{"formula": "Ta6MnIn", "sg": "Pm-3", "xc": "DFT-r2SCAN", "magnetization M [μB/atom]": 0.08}
{"formula": "BiInS3", "sg": "R3m", "xc": "PET-OMat-S+D3(BJ) (machine-learned potential)", "Voigt–Reuss–Hill shear modulus [GPa]": 16.48, "E_Hill [GPa]": 43.48, "C11 [GPa]": 85.43, "C12 [GPa]": 48.10, "C13 [GPa]": 21.44, "C33 [GPa]": 43.12}
{"formula": "Sb(0001) on top of Ti-terminated PbTiO3(100)", "xc": "r2SCAN+rVV10 with HSE06 band edges", "Schottky barrier to the conduction band [eV]": 1.73}
{"formula": "La0.5Y0.5Al0.25In0.75O3/BaSn0.25Ti0.75O3 interface, pseudomorphic on La0.5Y0.5Al0.25In0.75O3(001)", "xc": "a dielectric-dependent hybrid + spin-orbit coupling", "VBO (La0.5Y0.5Al0.25In0.75O3 − BaSn0.25Ti0.75O3) [eV]": 0.100, "calculated bandgap of La0.5Y0.5Al0.25In0.75O3 [eV]": 5.284, "calculated bandgap of BaSn0.25Ti0.75O3 [eV]": 3.505}
{"formula": "Al3Hf2Ti", "sg": "P63/mmc", "xc": "DFT-r2SCAN", "volume-normalised absorption cross-section of a small spherical particle in water over 400–700 nm [μm²/μm³]": 14, "volume-normalised absorption cross-section of a small spherical particle in water over 700–1350 nm [μm²/μm³]": 4.5}
{"formula": "ScCuAuGa", "sg": "F-43m", "xc": "DFT-r2SCAN", "N(E_F) [per eV per atom]": 0.34}
{"formula": "CaS4Sc2(001) surface", "sg": "Pnma", "xc": "DFT-r2SCAN", "γ_surf [J m⁻²]": 0.72}
{"formula": "Al2ScZr2", "sg": "P4/mbm", "xc": "DFT-r2SCAN", "local magnetic moment on Sc [Bohr magnetons]": 0.16, "local magnetic moment on Zr [Bohr magnetons]": 0.08}
{"formula": "C4Ca2LaRu", "sg": "C2/m", "xc": "DFT-r2SCAN", "intraband plasma frequency [eV]": 2.48, "v_F,rms [×10⁵ m/s]": 3.39, "figure of merit ρ_0λ [×10⁻¹⁶ Ω m²]": 28.3, "ħω_p,min [eV]": 1.89, "maximum Drude plasma frequency [eV]": 2.77, "best-axis ρλ [×10⁻¹⁶ Ω m²]": 21.5}
{"formula": "I7TeY3", "sg": "P3m1", "xc": "r2SCAN+rVV10 shifted to the HSE06 gap", "long-wavelength index of refraction": 2.19, "ε_inf": 4.81, "589 nm refractive index": 2.33, "birefringence in the long-wavelength limit": 0.057, "birefringence value (Δn) at λ = 589 nm": 0.082, "Abbe value": 11}
{"formula": "CaIr2Al2", "sg": "P4/nmm", "case": "193Ir Mössbauer spectrum", "xc": "DFT-r2SCAN", "⟨δ⟩ relative to Ir metal [mm/s]": 1.12}
{"formula": "β-N4Si3", "sg": "P63/m", "case": "complex of the hydrogen interstitial and the hydrogen interstitial", "xc": "DFT-r2SCAN", "charge-state transition level (0/+2) referenced to the VBM [eV]": 0.66, "charge-state transition level (−2/0) referenced to the VBM [eV]": 4.45}
{"formula": "InK4SbTe8Ti4", "sg": "P3m1", "xc": "DFT-PBEsol", "bulk elastic modulus [GPa]": 35}
{"formula": "Pd2Si", "sg": "R-3m", "xc": "DFT-r2SCAN", "volume-normalised absorption cross-section of a small spherical particle in water over 400–700 nm [μm²/μm³]": 23, "volume-normalised absorption cross-section of a small spherical particle in water over 700–1350 nm [μm²/μm³]": 6.5}
{"formula": "Ge4IrLa2Ru3", "sg": "P-4m2", "xc": "DFT-r2SCAN", "lanthanum 5d density of states at the Fermi energy per eV per lanthanum atom": 0.56, "lanthanum 4f density of states at the Fermi energy per eV per lanthanum atom": 0.068, "ruthenium 4d density of states at the Fermi energy per eV per ruthenium atom": 0.46, "iridium 5d density of states at the Fermi energy per eV per iridium atom": 0.25, "germanium 4s density of states at the Fermi energy per eV per germanium atom": 0.027, "germanium 4p density of states at the Fermi energy per eV per germanium atom": 0.19}
{"formula": "Rb2LiEuBr6", "sg": "Fm-3m", "xc": "r2SCAN+rVV10", "magnetization M [μB/atom]": 0.00}
{"formula": "CoO24P6Sn2Ti3", "sg": "P1", "xc": "r2SCAN+U and HSE06", "effective e_33 along the optimum direction [C/m2]": 0.69, "largest longitudinal piezoelectric charge coefficient [pC/N]": 5.0, "max. shear d coefficient [pC/N]": 5.9, "absolute value of the hydrostatic piezoelectric charge coefficient [pC/N]": 8.6, "effective g_33 along the optimum direction [mV m/N]": 44.1, "highest electromechanical coupling constant K² (thickness mode) [%]": 3.4}
{"formula": "Sc2CuSn6", "sg": "Cmmm", "xc": "DFT-r2SCAN", "unscreened intraband plasma energy [eV]": 4.37, "lowest unscreened intraband plasma energy over electric-field directions [eV]": 3.14, "lowest plasmon energy [eV]": 14.09, "Q_LSP (−ε′/ε″) at 633 nm": 0.31, "α_s (opaque sample) [%]": 31, "T_vis of a 10 nm film [%]": 14}
{"formula": "alpha-Al2O3", "case": "complex of an oxygen self-interstitial and the hydrogen interstitial", "xc": "DFT-r2SCAN", "E_b (H_i⁺¹ + O_i⁺¹ ⇌ (H_i-O_i)⁺², > 0 is attractive) [eV]": -0.14, "E_b (H_i⁺¹ + O_i⁰ ⇌ (H_i-O_i)⁺¹, > 0 is attractive) [eV]": 0.38, "E_b (H_i⁺¹ + O_i⁻² ⇌ (H_i-O_i)⁻¹, > 0 is attractive) [eV]": 1.86}
{"formula": "RuY2Zn", "sg": "P4/mmm", "xc": "DFT-r2SCAN", "remark": "metallic, and in good metals electrons carry most of the heat", "electronic contribution to the thermal conductivity at room temperature (Wiedemann–Franz law) [W/(m·K)]": 36, "ratio of bulk to shear moduli (K/G)": 2.18, "longitudinal sound velocity [km/s]": 4.44, "shear sound velocity [km/s]": 2.37, "v_m [km/s]": 2.64, "Debye temperature θ_D [K]": 285, "lower limit of lattice thermal conductivity [W/(m·K)]": 0.67}
{"formula": "YTa3O9", "sg": "P21/m", "xc": "derived from HSE06, and from the study of self-trapping (r2SCAN, with the carrier's self-interaction removed), with any spin-orbit correction", "calculated conduction band minimum relative to the small hole polaron level, with any spin-orbit correction to E_g [eV]": 2.45}
{"formula": "Fr2Sb3", "sg": "Fmmm", "xc": "r2SCAN+rVV10", "electron effective mass for density of states calculations [m₀]": 2.8, "effective density of states in the conduction band at room temperature [per cm³]": 1.2e+20, "gap to the next-higher conduction band [eV]": 0.00, "hole effective mass m_h* [m₀]": 0.57, "density-of-states mass m_d* for holes [m₀]": 0.62, "hole effective density of states (Nv) at room temperature [per cm³]": 1.2e+19}
{"formula": "EuI2", "sg": "Pbca", "xc": "r2SCAN+rVV10", "volume magnetization μ_0M [T]": 0.69}
{"formula": "C11H15N3O5", "sg": "P-1", "xc": "r2SCAN+rVV10", "C11 [GPa]": 33.8, "C12 [GPa]": 12.4, "C13 [GPa]": 9.7, "C22 [GPa]": 20.5, "C23 [GPa]": 10.0, "C33 [GPa]": 40.6}